First-principles data

- In4AlSb5 (R3m, rhombohedral): DFT-HSE06 unit cell volume (hexagonal axes) 1016 Å³, number of atoms in the cell 30, volume per atom 33.87 Å³
- BaHgO2 (P6_3/mmc, hexagonal): DFT-r2SCAN unit cell volume 190.7 Å³, number of atoms in the cell 8
- RbBe4As2P (C2/m, monoclinic): DFT-r2SCAN unit cell volume 277.2 Å³, number of formula units Z 2
- BaMg2AgGa (I4mm, tetragonal): DFT-PBEsol (remark: doubtful: it relaxed to a cell whose proportions differ from the given one's by over 8%) unit cell volume (10 atoms) 254.5 Å³
- Nb3ZrS5Te3 (P3m1, trigonal): rVV10 unit cell volume (12 atoms) 281.3 Å³
- Zn2ZrTiO6 (R3, rhombohedral): DFT-PBEsol unit cell volume (hexagonal axes, 30 atoms) 325.5 Å³, volume per atom 10.85 Å³
- CaCo2Ge2 (I4/mmm, tetragonal): r²SCAN+rVV10 unit cell volume 157.6 Å³, number of formula units Z 2
- SrCuGaP2 (I-4m2): TPSS unit cell volume 192.5 Å³, number of atoms in the cell 10
- Sr2CaP2 (Cmc2_1, orthorhombic): DFT-r2SCAN unit cell volume 601.8 Å³, number of atoms in the cell 20, volume per atom 30.09 Å³
- Zn8SeTe7 (P-4m2, tetragonal): DFT-PBEsol unit cell volume (16 atoms) 434.8 Å³
- KAlSe2 (I-42d, tetragonal): DFT-PBE unit cell volume (16 atoms) 476.2 Å³
- RhCu2Al3 (P-3m1, trigonal): rev-vdW-DF2 unit cell volume (6 atoms) 79.45 Å³
- triclinic RbNbO3: DFT-r2SCAN unit cell volume 337.6 Å³, number of formula units Z 4, volume per atom 16.88 Å³
- BaLaAu3 (Cmcm, orthorhombic): DFT-r2SCAN unit cell volume (20 atoms) 566.8 Å³
- ZrMoS4 (R3m, rhombohedral): rVV10 unit cell volume (hexagonal axes) 367.9 Å³, number of formula units Z 3
- LiPbI3 (P2_1/m, monoclinic): r²SCAN+rVV10 unit cell volume 387.7 Å³, number of formula units Z 2
- orthorhombic MgSiN2 (Pna21): PET-OMat-S (machine-learned potential) unit cell volume 173.7 Å³, number of atoms in the cell 16, volume per atom 10.85 Å³
- SrCuBiS3 (Cmcm, orthorhombic): MACE-MPA-0 (machine-learned potential) unit cell volume 562.2 Å³, number of formula units Z 4, volume per atom 23.42 Å³
- Y3Pd2Mg7 (R-3m): DFT-PBEsol unit cell volume (hexagonal axes, Z = 3) 809.5 Å³
- CdAt2 (R-3m): HSE06+D3 unit cell volume (hexagonal axes, Z = 6) 713.0 Å³, volume per atom 39.61 Å³
- Nd4InSbS9 (P4_32_12, tetragonal): LAK unit cell volume (Z = 8) 3041 Å³
- C18H16N4S2 (P2_1/c, monoclinic): HSE06+D3 unit cell volume 818.4 Å³, number of formula units Z 2
- Ta2NbMo3 (R-3m, rhombohedral): DFT-HSE06 unit cell volume (hexagonal axes, Z = 3) 309.2 Å³
- tetragonal AgGaS2: MACE-MPA-0 (machine-learned potential) unit cell volume 355.6 Å³, number of atoms in the cell 16
- SnGeSeTe (Pmmm, orthorhombic): r²SCAN-L unit cell volume 219.9 Å³, number of atoms in the cell 8
- double perovskite LiSr2ReO6 (Fm-3m, cubic): DFT-PBEsol unit cell volume (Z = 4) 474.8 Å³
- PbGeP2 (I-42d, tetragonal): rev-vdW-DF2 unit cell volume 392.7 Å³, number of atoms in the cell 16
- BeCN2 (I-4m2): DFT-r2SCAN unit cell volume 75.76 Å³, number of atoms in the cell 8, volume per atom 9.470 Å³
- Ca12Al14O33 (I-4, tetragonal): DFT-r2SCAN unit cell volume 1715 Å³, number of atoms in the cell 118
- Ta3WNi2N (Fd-3m, cubic): DFT-r2SCAN unit cell volume (112 atoms) 1499 Å³, volume per atom 13.38 Å³
- BaSrSnZrO6 (Pmmm, orthorhombic): DFT-r2SCAN unit cell volume (Z = 1) 141.4 Å³
- Lu5Ge3 (P6_3/mcm, hexagonal): revPBE+D3 unit cell volume (16 atoms) 353.9 Å³, volume per atom 22.12 Å³